Simulation summary

ScFe2Ga2C (space group P4/mmm) by r2SCAN -> volume-normalized absorption cross section of a small nanosphere in water (400–700 nm) 15 μm²/μm³, volume-normalized absorption cross section of a small nanosphere in water (700–1350 nm) 6.2 μm²/μm³
La2CePt3Sn3 intermetallic (space group Amm2) by r2SCAN -> Sn 5p projected DOS at the Fermi level (states/eV per Sn atom) 0.14
bilayer with WSe2 on top of MoxW1−xSe2 (x = 0.5) by HSE06 with r²SCAN's spin-orbit shift -> computed Eg(Mo0.5W0.5Se2) 1.76 eV, computed Eg(WSe2) 1.72 eV
SnSe (010) [Cmcm]/RuSe2 (100) [Pa-3] stack by r²SCAN+rVV10 -> work of separation per unit area 0.704 J/m^2, shortest nearest-neighbour distance across the interface 2.81 angstrom, interfacial dipole energy -0.639 eV
rocksalt caesium fluoride by HSE06+D3 -> computed smallest direct band-gap energy Eg,dir 7.49 eV
Au6Cd intermetallic (space group R-3) by PBEsol -> density ρ 17.67 g/cm3, mean nearest-neighbour distance 2.794 angstrom, a-axis lattice constant 12.20 angstrom, length of lattice vector c 2.832 angstrom, avg. NN distance at the Cd site (8 neighbors) 2.860 angstrom
Th2Co2Tl intermetallic (space group Cmmm) by r2SCAN -> adhesion work on the Mg(0001) surface (r2SCAN meta-GGA) 1.15 J/m^2, r2SCAN wetting ratio with Mg(0001) 0.94
CaAgAu2 intermetallic (space group P4/mmm) by r2SCAN -> Ca 3d projected DOS at the Fermi level (states/eV per Ca atom) 0.31, Ag 4d projected DOS at the Fermi level (states/eV per Ag atom) 0.024, Au 5d projected DOS at the Fermi level (states/eV per Au atom) 0.044
tantalum manganese gallium carbide (TaMnGaC) (space group P63mc) by r2SCAN -> magnitude of the spin contribution to the manganese magnetic moment in the presence of SOC 2.93 μB
HfMnRh2 intermetallic (space group P4/mmm) by r2SCAN -> maximum integrated spin magnetization within an atomic sphere 4.14 μB
NbN (100) [Fm-3m]/Cu3Au (110) [Pm-3m] stack by r²SCAN+rVV10 -> work of separation per unit area 1.91 J/m^2, shortest nearest-neighbour distance across the interface 2.07 angstrom, work function of NbN minus that of Cu3Au -1.42 eV
Li6GeI8 (space group Fm-3m) by r²SCAN+rVV10 shifted to the HSE06 gap -> refractive index in the long-wavelength limit 2.19, high-frequency dielectric constant 4.80, real part of the complex refractive index at 589 nm 2.30, Abbe's number 14, direct optical absorption onset E_onset at 1 μm⁻¹ 3.64 eV, computed E_onset − Eg 0.33 eV
Mg2In4AlZnSn4 (space group I222), -1.5% equibiaxial strain in (010), other strain components zero by HSE06 (remark: doubtful) -> DOS within ~0.4 eV of EF 0.304 states/eV per atom, elastic strain energy 4.050 meV per atom
lanthanum ruthenium silicide (LaRuSi2) (space group P21/m) by r2SCAN -> distance between the nearest ruthenium and silicon atoms 2.39 angstrom, distance between the nearest lanthanum and silicon atoms 3.05 angstrom
K3Li2PtF9 (space group P-3m1) by r2SCAN -> energy above the hull (EAH) 22 meV per atom, energy of cohesion 3.93 eV per atom, density ρ 4.05 g/cm3, spin-orbit-corrected formation energy per atom -2.653 eV per atom
Am2(C2O4)3·6H2O (space group P-1) by r²SCAN+rVV10 -> cell volume per atom 10.0 A^3/atom
VFe4 (space group P42/m) by r2SCAN -> dNN(Fe–Fe) 2.47 angstrom, distance between the nearest vanadium and iron atoms 2.47 angstrom
calcium lead bromide (Ca2PbBr6) (space group C2/m), atomically thin sheet, 2-layer by rVV10 -> VBM depth below vacuum 7.07 eV
Th(AsO4)F (space group C2/m) by HSE06 -> computed smallest direct band-gap energy Eg,dir 6.50 eV, computed Eg (with SOC) 6.50 eV, computed spin-orbit-corrected direct band-gap energy 6.50 eV
Y3RhPtIn3Ge (space group P-6) by r2SCAN -> distance between the nearest rhodium and indium atoms 2.76 angstrom, distance between the nearest platinum and indium atoms 2.80 angstrom, distance between the nearest indium and germanium atoms 2.90 angstrom, distance between the nearest yttrium and platinum atoms 3.02 angstrom
Ba2LuReO6 (space group Fm-3m) by HSE06 -> computed smallest direct band-gap energy Eg,dir 1.30 eV
Sc3Cu6Ga5 (space group Immm) by r2SCAN -> density of electronic states at εF 0.48 per eV per atom
zinc aluminum tin nitride (ZnAl2SnN4) (space group I-42m), (111) slab by r2SCAN (remark: may be polar) -> surface formation energy 2.15 J/m^2
EuB12H12 (space group P31c) by r2SCAN -> distance between the nearest boron and hydrogen atoms 1.19 angstrom, distance between the nearest europium and hydrogen atoms 2.55 angstrom
NaSc2SbO6 (space group R3) by SevenNet-0 (machine-learned potential) -> bulk modulus B 120 GPa
ordered Cd0.5Zn0.5Te (space group Cm), Te self-interstitial (Te_i), Δμ at the growth limit of lowest defect ΔHf by r²SCAN+rVV10 with HSE06 band edges -> energy of defect formation with the Fermi level at the gap centre 1.27 eV
Pd2As2O7 (space group C2/m) by r2SCAN -> Vzz at the As nucleus 13.4 ×10²¹ V/m², (Vxx − Vyy)/Vzz at the As site 0.57, As quadrupolar coupling magnitude 101 MHz, highest-frequency As NQR line 53.1 MHz
RbK2LiCl4 (space group Cmcm) by r²SCAN+rVV10 -> effective mass of electrons 0.47 m_0
Cd3ZnSe3Te (space group Pmm2), neutral Se vacancy (VSe) (site 1 of 3), relative to the pure elements, supercell of 32 atoms by HSE06 (remark: doubtful: it includes the strain energy of another functional's geometry) -> energy of formation 3.15 eV
rubidium thallium cerium sulfide (RbTl3Ce2S6) (space group C2/m) by r²SCAN+rVV10 shifted to the HSE06 gap -> real part of the refractive index at 589 nm with the electric field 23° off the a axis 2.98, nb(589 nm) 2.83, index of refraction at 589 nm for light polarized 35° from the c-axis 2.86
LaMnCo2 (space group Pmmn) by r²SCAN with spin–orbit coupling -> orbital moment per Co atom (M ∥ a) 0.078 μB, Co orbital moment for magnetization along the c axis 0.060 μB
scandium oxide chloride (space group Pmmn), Ni incorporated on the Sc sublattice (NiSc) by r²SCAN+rVV10 with HSE06 band edges (remark: further charges may be stable) -> unpaired-spin count for q = +1 0.00, unpaired-spin count for q = -1 2, unpaired-spin count for q = -2 1, unpaired-spin count for q = -3 0.00